Simulation summary

r2SCAN meta-GGA predicts that SrSnS3 (space group Cmcm) (at 300 K) has a third-order force as a percentage of the second-order force for classical thermal displacements of 19, a percent of heat-carrying phonon scattering due to four-phonon processes of 6 and a wave-like tunneling share of κL in percent of 5.